First-principles data

When Sr3Fe2IrO9 (P-3m1) is calculated with r2SCAN+U, the electrons per atom (filled shells, Fe 3d) is 5.7, the band centre from the valence band top (filled shells, Fe 3d) is -5.26 eV, the electrons per atom (filled shells, Ir 5d) is 6.0, the band centre from the valence band top (filled shells, Ir 5d) is -5.08 eV, the electrons per atom (filled shells, O 2p) is 5.1 and the band centre from the valence band top (filled shells, O 2p) is -2.63 eV.
When C$_{4}$H$_{6}$CdO$_{6}$ (No. 2) is calculated with r2SCAN+rVV10, the electrons per atom (filled shells, O 2p) is 4.9 and the band centre from the valence band top (filled shells, O 2p) is -2.98 eV.
We ran r2SCAN meta-GGA on CrNi$_{6}$Ga (No. 123) and found that its electrons per atom (filled shells, Ga 4p) is 2.6 and its band centre from the Fermi level (filled shells, Ga 4p) is -4.41 eV.
We ran r2SCAN meta-GGA on GdInO3 (P63cm) and found that its electrons per atom (filled shells, Gd 5d) is 1.1, its band centre from the valence band top (filled shells, Gd 5d) is -2.17 eV, its electrons per atom (filled shells, Gd 4f) is 7.1, its band centre from the valence band top (filled shells, Gd 4f) is -1.98 eV, its electrons per atom (filled shells, In 5s) is 0.6 and its band centre from the valence band top (filled shells, In 5s) is -4.74 eV.
We ran r2SCAN+rVV10 on ZrS$_{2}$ (No. 186) and found that its electrons per atom (filled shells, Zr 4d) is 2.6, its electrons per atom (filled shells, S 3p) is 4.6 and its band centre from the valence band top (filled shells, S 3p) is -2.33 eV.
We ran r2SCAN meta-GGA on Pt$_{8}$B$_{2}$P (No. 12) and found that its electrons per atom (filled shells, Pt 5d) is 8.9, its band centre from the Fermi level (filled shells, Pt 5d) is -3.61 eV, its electrons per atom (filled shells, B 2p) is 2.5, its band centre from the Fermi level (filled shells, B 2p) is -5.60 eV, its electrons per atom (filled shells, P 3p) is 3.4 and its band centre from the Fermi level (filled shells, P 3p) is -6.10 eV.
We ran r2SCAN+rVV10 on C21H15ClO2S (P-1) and found that its electrons per atom (filled shells, C 2p) is 2.8, its band centre from the valence band top (filled shells, C 2p) is -5.08 eV, its electrons per atom (filled shells, H 1s) is 0.7, its band centre from the valence band top (filled shells, H 1s) is -5.93 eV, its electrons per atom (filled shells, O 2p) is 4.4 and its band centre from the valence band top (filled shells, O 2p) is -4.40 eV.
When Ag$_{2}$P$_{2}$O$_{5}$F$_{2}$ (No. 15) is calculated with r2SCAN+rVV10, the electrons per atom (filled shells, Ag 4d) is 9.9, the band centre from the valence band top (filled shells, Ag 4d) is -1.08 eV, the electrons per atom (filled shells, P 3p) is 1.0, the band centre from the valence band top (filled shells, P 3p) is -6.68 eV, the electrons per atom (filled shells, O 2p) is 4.9 and the band centre from the valence band top (filled shells, O 2p) is -4.31 eV.
We ran r2SCAN meta-GGA on Ti$_{2}$Ni$_{3}$PdAl$_{2}$ (No. 115) and found that its electrons per atom (filled shells, Al 3p) is 2.7 and its band centre from the Fermi level (filled shells, Al 3p) is -3.55 eV.
We ran r2SCAN meta-GGA on Ta$_{2}$Se$_{2}$S (No. 11) and found that its electrons per atom (filled shells, Ta 5d) is 4.0, its band centre from the Fermi level (filled shells, Ta 5d) is -3.21 eV, its electrons per atom (filled shells, Se 4p) is 4.4, its band centre from the Fermi level (filled shells, Se 4p) is -4.17 eV, its electrons per atom (filled shells, S 3p) is 4.4 and its band centre from the Fermi level (filled shells, S 3p) is -4.86 eV.
When LaY$_{2}$ScTe$_{4}$ (No. 10) is calculated with r2SCAN+rVV10, the electrons per atom (filled shells, Te 5s) is 1.6, the band centre from the Fermi level (filled shells, Te 5s) is -12.76 eV, the electrons per atom (filled shells, Te 5p) is 4.5 and the band centre from the Fermi level (filled shells, Te 5p) is -4.48 eV.
We ran r2SCAN+rVV10 on Y4GaTe2Se (P2/m) and found that its electrons per atom (filled shells, Te 5s) is 1.6, its band centre from the Fermi level (filled shells, Te 5s) is -12.45 eV, its electrons per atom (filled shells, Te 5p) is 4.5, its band centre from the Fermi level (filled shells, Te 5p) is -4.07 eV, its electrons per atom (filled shells, Se 4p) is 4.6 and its band centre from the Fermi level (filled shells, Se 4p) is -4.87 eV.
When Y$_{4}$NSe$_{2}$S (No. 10) is calculated with r2SCAN meta-GGA, the electrons per atom (filled shells, S 3p) is 4.6 and the band centre from the Fermi level (filled shells, S 3p) is -5.70 eV.
When LaAuZn$_{2}$In (No. 119) is calculated with r2SCAN meta-GGA, the electrons per atom (filled shells, Zn 3d) is 9.9, the band centre from the Fermi level (filled shells, Zn 3d) is -7.38 eV, the electrons per atom (filled shells, In 5s) is 1.4, the band centre from the Fermi level (filled shells, In 5s) is -5.68 eV, the electrons per atom (filled shells, In 5p) is 2.8 and the band centre from the Fermi level (filled shells, In 5p) is -2.64 eV.
We ran r2SCAN+rVV10 on Ce(NH$_{3}$)$_{6}$(BH$_{4}$)$_{3}$ (No. 18) and found that its electrons per atom (filled shells, Ce 4f) is 1.2, its band centre from the valence band top (filled shells, Ce 4f) is -0.23 eV, its electrons per atom (filled shells, B 2p) is 2.8 and its band centre from the valence band top (filled shells, B 2p) is -4.05 eV.
When Li$_{2}$CuCdF$_{6}$ (No. 15) is calculated with r2SCAN+U, the electrons per atom (filled shells, Cu 3d) is 9.1, the band centre from the valence band top (filled shells, Cu 3d) is -2.71 eV, the electrons per atom (filled shells, Cd 4d) is 10, the band centre from the valence band top (filled shells, Cd 4d) is -5.81 eV, the electrons per atom (filled shells, F 2p) is 5.8 and the band centre from the valence band top (filled shells, F 2p) is -2.59 eV.
We ran r2SCAN+rVV10 on C$_{4}$H$_{16}$ClN$_{8}$NpO$_{6}$ (No. 15) and found that its electrons per atom (filled shells, Cl 3p) is 5.6 and its band centre from the valence band top (filled shells, Cl 3p) is -2.87 eV.
We ran r2SCAN meta-GGA on TiAl$_{28}$ (No. 217) and found that its electrons per atom (filled shells, Ti 3d) is 3.0, its band centre from the Fermi level (filled shells, Ti 3d) is -1.60 eV, its electrons per atom (filled shells, Al 3p) is 2.1 and its band centre from the Fermi level (filled shells, Al 3p) is -4.41 eV.
We ran r2SCAN meta-GGA on RbNa$_{2}$H$_{3}$ (No. 71) and found that its electrons per atom (filled shells, Rb 4p) is 6.0, its band centre from the valence band top (filled shells, Rb 4p) is -10.67 eV, its electrons per atom (filled shells, H 1s) is 1.6 and its band centre from the valence band top (filled shells, H 1s) is -0.94 eV.
When La$_{2}$YCo$_{2}$ (No. 15) is calculated with r2SCAN meta-GGA, the electrons per atom (filled shells, Co 3d) is 7.9 and the band centre from the Fermi level (filled shells, Co 3d) is -1.77 eV.
We ran r2SCAN meta-GGA on ordered Zr$_{0.75}$Ti$_{0.25}$Ru (No. 47) and found that its electrons per atom (filled shells, Zr 4d) is 2.9, its band centre from the Fermi level (filled shells, Zr 4d) is -3.03 eV, its electrons per atom (filled shells, Ti 3d) is 2.7, its band centre from the Fermi level (filled shells, Ti 3d) is -2.56 eV, its electrons per atom (filled shells, Ru 4d) is 7.4 and its band centre from the Fermi level (filled shells, Ru 4d) is -2.85 eV.
We ran r2SCAN meta-GGA on Y$_{4}$RhAl$_{3}$ (No. 25) and found that its electrons per atom (filled shells, Y 4d) is 2.0, its band centre from the Fermi level (filled shells, Y 4d) is -1.63 eV, its electrons per atom (filled shells, Rh 4d) is 8.4, its band centre from the Fermi level (filled shells, Rh 4d) is -2.42 eV, its electrons per atom (filled shells, Al 3p) is 2.3 and its band centre from the Fermi level (filled shells, Al 3p) is -2.00 eV.
When CsH$_{2}$Br$_{3}$ (No. 15) is calculated with r2SCAN+rVV10, the electrons per atom (filled shells, Cs 5p) is 6.0, the band centre from the valence band top (filled shells, Cs 5p) is -6.60 eV, the electrons per atom (filled shells, H 1s) is 0.6, the band centre from the valence band top (filled shells, H 1s) is -4.70 eV, the electrons per atom (filled shells, Br 4p) is 5.4 and the band centre from the valence band top (filled shells, Br 4p) is -1.28 eV.
When InVO$_{2}$(SeO$_{3}$)$_{2}$ (No. 6) is calculated with r2SCAN meta-GGA, the electrons per atom (filled shells, Se 4p) is 2.0, the band centre from the valence band top (filled shells, Se 4p) is -4.76 eV, the electrons per atom (filled shells, O 2p) is 4.8 and the band centre from the valence band top (filled shells, O 2p) is -2.55 eV.
When AuC$_{3}$NH$_{5}$Cl (No. 11) is calculated with r2SCAN+rVV10, the electrons per atom (filled shells, N 2p) is 3.2, the band centre from the valence band top (filled shells, N 2p) is -5.01 eV, the electrons per atom (filled shells, H 1s) is 0.7, the band centre from the valence band top (filled shells, H 1s) is -5.42 eV, the electrons per atom (filled shells, Au 5d) is 9.5 and the band centre from the valence band top (filled shells, Au 5d) is -2.38 eV.
When CaLa$_{2}$C (No. 164) is calculated with r2SCAN meta-GGA, the electrons per atom (filled shells, La 5d) is 2.1, the electrons per atom (filled shells, La 4f) is 0.1, the band centre from the Fermi level (filled shells, La 4f) is -1.64 eV, the electrons per atom (filled shells, C 2p) is 3.1 and the band centre from the Fermi level (filled shells, C 2p) is -1.88 eV.
When BaPdSb (No. 194) is calculated with r2SCAN+rVV10, the electrons per atom (filled shells, Ba 5p) is 6.0, the band centre from the Fermi level (filled shells, Ba 5p) is -13.18 eV, the electrons per atom (filled shells, Pd 4d) is 9.5, the band centre from the Fermi level (filled shells, Pd 4d) is -2.48 eV, the electrons per atom (filled shells, Sb 5s) is 1.7 and the band centre from the Fermi level (filled shells, Sb 5s) is -8.94 eV.
When CoInAs (No. 31) is calculated with r2SCAN meta-GGA, the electrons per atom (filled shells, Co 3d) is 8.0, the band centre from the Fermi level (filled shells, Co 3d) is -2.02 eV, the electrons per atom (filled shells, In 5s) is 1.3, the band centre from the Fermi level (filled shells, In 5s) is -5.15 eV, the electrons per atom (filled shells, In 5p) is 1.8 and the electrons per atom (filled shells, As 4s) is 1.7.
We ran r2SCAN+rVV10 on Rb$_{3}$TbSc$_{2}$Se$_{6}$ (No. 12) and found that its electrons per atom (filled shells, Rb 4p) is 6.0, its band centre from the valence band top (filled shells, Rb 4p) is -10.82 eV, its electrons per atom (filled shells, Tb 5d) is 1.8, its electrons per atom (filled shells, Sc 3d) is 1.6, its electrons per atom (filled shells, Se 4p) is 4.9 and its band centre from the valence band top (filled shells, Se 4p) is -1.78 eV.
We ran r2SCAN meta-GGA on Hf$_{5}$Ge$_{2}$Sb$_{2}$ (No. 64) and found that its electrons per atom (filled shells, Sb 5s) is 1.4, its band centre from the Fermi level (filled shells, Sb 5s) is -10.50 eV, its electrons per atom (filled shells, Sb 5p) is 3.6 and its band centre from the Fermi level (filled shells, Sb 5p) is -3.79 eV.
When Mg$_{6}$Pt$_{5}$Ga (No. 71) is calculated with r2SCAN meta-GGA, the electrons per atom (filled shells, Pt 5d) is 9.3, the band centre from the Fermi level (filled shells, Pt 5d) is -3.65 eV, the electrons per atom (filled shells, Ga 4s) is 1.5, the band centre from the Fermi level (filled shells, Ga 4s) is -7.14 eV, the electrons per atom (filled shells, Ga 4p) is 3.0 and the band centre from the Fermi level (filled shells, Ga 4p) is -3.60 eV.
When RbPSe3 (P3121) is calculated with r2SCAN+rVV10, the electrons per atom (filled shells, Rb 4p) is 6.0, the band centre from the valence band top (filled shells, Rb 4p) is -10.31 eV, the electrons per atom (filled shells, P 3p) is 3.0, the electrons per atom (filled shells, Se 4p) is 4.5 and the band centre from the valence band top (filled shells, Se 4p) is -2.18 eV.